Calculated properties

When ZrWAl6 [P4/mmm] is calculated with PBEsol, the lowest zone-centre optic mode frequency (negative when imaginary) is 121.1 cm⁻¹, the ρph(300 K) in the ab plane is 44.07 μΩ cm, the 300 K lattice-scattering resistivity along c is 92.49 μΩ cm, the electron-phonon coupling strength λ is 0.538 and the mean free path of electrons at 300 K is 6.643 nm.